## MgHgSn2As4 (space group I-4)
MACE-MPA-0 (machine-learned potential) results
Hill-averaged shear modulus G_H: 13.01 GPa
polycrystalline Young's modulus (Hill): 35.71 GPa
elastic stiffness coefficient c11: 59.61 GPa
elastic stiffness coefficient c12: 42.47 GPa
elastic stiffness coefficient c13: 40.35 GPa
elastic stiffness coefficient c33: 54.16 GPa